Computed values

vdW-DF3-opt2 gives GaB5N6 (P-62m) a cell volume of 115.2 Å³ and a number of atoms in the cell of 12.
HSEsol predicts that Rb2SiOS2 (C2/m) has a cell volume of 644.9 Å³ and a number of atoms in the cell of 24.
r2SCAN meta-GGA gives PdMn4 (Immm) a cell volume (10 atoms) of 148.1 Å³.
rVV10 predicts that Te4As3PS2 (Cm) has a cell volume of 535.9 Å³, a number of formula units Z of 2 and a volume per atom of 26.79 Å³.
DFT (PBEsol) predicts that CoAgTe4 (P2/m) has a cell volume of 143.7 Å³ and a number of formula units Z of 1.
PET-OMat-S (machine-learned potential) gives BiInNi2 (Pmn2_1) a cell volume (8 atoms) of 142.0 Å³.
r2SCAN+rVV10 predicts that CsYGeS4 (P212121) has a cell volume (28 atoms) of 760.2 Å³ and a volume per atom of 27.15 Å³.
PET-MAD-S 1.6+D3(BJ) (machine-learned potential) gives BiSbSe3 (Cm) a cell volume (30 atoms) of 851.1 Å³ and a volume per atom of 28.37 Å³.
r2SCAN+rVV10 gives ZrSiSe (P4/nmm) a cell volume of 111.3 Å³ and a number of atoms in the cell of 6.
DFT (PBEsol) gives Li6AsP (P-6m2) a cell volume of 120.1 Å³ and a number of formula units Z of 1.
GFN1-xTB (tight binding) predicts that Al3GaAs4 (P-3m1) (remark: doubtful: it relaxed to a cell whose proportions differ from the given one's by over 8%) has a cell volume of 140.1 Å³ and a number of formula units Z of 1.
vdW-DF3-opt1 predicts that CuCoLaCa (Amm2) has a cell volume of 172.6 Å³ and a number of formula units Z of 2.
HSE06 hybrid DFT gives CuBiHfS4 (Imma) a cell volume (28 atoms) of 629.7 Å³.
vdW-DF3-opt1 predicts that NbLaO4 (F-43m) has a cell volume (Z = 4) of 856.4 Å³.
r2SCAN meta-GGA gives Zr4HO (I4_1md) a cell volume (Z = 4) of 393.4 Å³.
r2SCAN+rVV10 gives AlIn3Zn2O8 (R-3m) a cell volume (hexagonal axes, 42 atoms) of 495.0 Å³.
r2SCAN+rVV10 predicts that InTlSiF6 (P3m1) has a cell volume (9 atoms) of 133.7 Å³ and a volume per atom of 14.86 Å³.
GFN1-xTB (tight binding) gives BiSe (Fm-3m) a cell volume of 209.4 Å³, a number of atoms in the cell of 8 and a volume per atom of 26.17 Å³.
r2SCAN+rVV10 predicts that TiPbO4 (P4/n) has a cell volume (Z = 8) of 720.5 Å³.
GFN1-xTB (tight binding) gives In7P5As2 (R3m) a cell volume (hexagonal axes) of 1133 Å³, a number of formula units Z of 3 and a volume per atom of 26.96 Å³.
PET-MAD-S 1.6 (machine-learned potential) predicts that AlGa4P5 (I-4m2) has a cell volume of 405.7 Å³ and a number of formula units Z of 2.
DFT (PBEsol) predicts that Al2Ni2TaGe (I4/mmm) has a cell volume (24 atoms) of 317.6 Å³.
DFT (PBEsol) predicts that Ga4N3As (Amm2) has a cell volume (Z = 2) of 222.5 Å³.
DFT-LDA gives BiIn (R-3m) a cell volume (hexagonal axes) of 166.3 Å³ and a number of atoms in the cell of 6.